{"compound": "CePtSn", "space_group": "Pnma", "method": "r²SCAN", "imaginary part of the interband dielectric function at 0.5 eV": 41, "imaginary part of the interband dielectric function at 0.75 eV": 26, "imaginary part of the interband dielectric function at 1 eV": 26, "imaginary part of the interband dielectric function at 1.25 eV": 25, "imaginary part of the interband dielectric function at 1.5 eV": 21, "imaginary part of the interband dielectric function at 2 eV": 17}
{"compound": "TiNi9Ga2", "space_group": "P4/mmm", "method": "r²SCAN", "imaginary part of the interband dielectric function at 0.5 eV": 43, "imaginary part of the interband dielectric function at 0.75 eV": 52, "imaginary part of the interband dielectric function at 1 eV": 56, "imaginary part of the interband dielectric function at 1.25 eV": 62, "imaginary part of the interband dielectric function at 1.5 eV": 58, "imaginary part of the interband dielectric function at 2 eV": 27}
{"compound": "DyGa2", "space_group": "P6/mmm", "method": "r²SCAN", "imaginary part of the interband dielectric function at 3 eV": 14, "imaginary part of the interband dielectric function at 5 eV": 10}
{"compound": "NdCuGe2", "space_group": "No. 63", "method": "r²SCAN", "imaginary part of the interband dielectric function at 3 eV": 14, "imaginary part of the interband dielectric function at 5 eV": 9.0}
{"compound": "ZrRh2IrB", "space_group": "No. 123", "method": "r²SCAN", "imaginary part of the interband dielectric function at 3 eV": 32, "imaginary part of the interband dielectric function at 5 eV": 11}
{"compound": "Sr3Co2O7", "space_group": "No. 139", "method": "r2SCAN+U", "imaginary part of the interband dielectric function at 0.5 eV": 6.4, "imaginary part of the interband dielectric function at 0.75 eV": 8.5, "imaginary part of the interband dielectric function at 1 eV": 6.1, "imaginary part of the interband dielectric function at 1.25 eV": 8.2, "imaginary part of the interband dielectric function at 1.5 eV": 8.2, "imaginary part of the interband dielectric function at 2 eV": 9.6}
{"compound": "YCo2SiP", "space_group": "No. 107", "method": "r²SCAN", "imaginary part of the interband dielectric function at 0.5 eV": 36, "imaginary part of the interband dielectric function at 0.75 eV": 35, "imaginary part of the interband dielectric function at 1 eV": 22, "imaginary part of the interband dielectric function at 1.25 eV": 14, "imaginary part of the interband dielectric function at 1.5 eV": 14, "imaginary part of the interband dielectric function at 2 eV": 11}
{"compound": "Ag3Al4", "space_group": "No. 44", "method": "r²SCAN", "imaginary part of the interband dielectric function at 0.5 eV": 142, "imaginary part of the interband dielectric function at 0.75 eV": 80, "imaginary part of the interband dielectric function at 1 eV": 54, "imaginary part of the interband dielectric function at 1.25 eV": 34, "imaginary part of the interband dielectric function at 1.5 eV": 22, "imaginary part of the interband dielectric function at 2 eV": 24}
{"compound": "LaCuP", "space_group": "P-6m2", "method": "r²SCAN", "imaginary part of the interband dielectric function at 0.5 eV": 0.31, "imaginary part of the interband dielectric function at 0.75 eV": 1.9, "imaginary part of the interband dielectric function at 1 eV": 6.4, "imaginary part of the interband dielectric function at 1.25 eV": 11, "imaginary part of the interband dielectric function at 1.5 eV": 15, "imaginary part of the interband dielectric function at 2 eV": 15}
{"compound": "Sr2FeZrO6", "space_group": "No. 123", "method": "r2SCAN+U", "imaginary part of the interband dielectric function at 3 eV": 4.7, "imaginary part of the interband dielectric function at 5 eV": 0.76}
{"compound": "LaYbSe3", "space_group": "No. 63", "method": "r2SCAN+rVV10", "imaginary part of the interband dielectric function at 0.5 eV": 22, "imaginary part of the interband dielectric function at 0.75 eV": 7.6, "imaginary part of the interband dielectric function at 1 eV": 2.8, "imaginary part of the interband dielectric function at 1.25 eV": 3.1, "imaginary part of the interband dielectric function at 1.5 eV": 1.8, "imaginary part of the interband dielectric function at 2 eV": 1.5}
{"compound": "CaTi3Bi4", "space_group": "No. 69", "method": "r²SCAN", "imaginary part of the interband dielectric function at 3 eV": 14, "imaginary part of the interband dielectric function at 5 eV": 10}
{"compound": "Mg2Zn2Ga3", "space_group": "No. 12", "method": "r²SCAN", "imaginary part of the interband dielectric function at 0.5 eV": 104, "imaginary part of the interband dielectric function at 0.75 eV": 67, "imaginary part of the interband dielectric function at 1 eV": 58, "imaginary part of the interband dielectric function at 1.25 eV": 49, "imaginary part of the interband dielectric function at 1.5 eV": 38, "imaginary part of the interband dielectric function at 2 eV": 26}
{"compound": "LaRuZn2", "space_group": "Pnma", "method": "r²SCAN", "imaginary part of the interband dielectric function at 0.5 eV": 28, "imaginary part of the interband dielectric function at 0.75 eV": 27, "imaginary part of the interband dielectric function at 1 eV": 23, "imaginary part of the interband dielectric function at 1.25 eV": 28, "imaginary part of the interband dielectric function at 1.5 eV": 29, "imaginary part of the interband dielectric function at 2 eV": 22}
{"compound": "HgIn2Bi", "space_group": "No. 225", "method": "r2SCAN+rVV10", "imaginary part of the interband dielectric function at 0.5 eV": 101, "imaginary part of the interband dielectric function at 0.75 eV": 41, "imaginary part of the interband dielectric function at 1 eV": 17, "imaginary part of the interband dielectric function at 1.25 eV": 15, "imaginary part of the interband dielectric function at 1.5 eV": 20, "imaginary part of the interband dielectric function at 2 eV": 49}
{"compound": "Y3Mg3CuAgGa", "space_group": "No. 174", "method": "r²SCAN", "imaginary part of the interband dielectric function at 3 eV": 6.7, "imaginary part of the interband dielectric function at 5 eV": 6.0}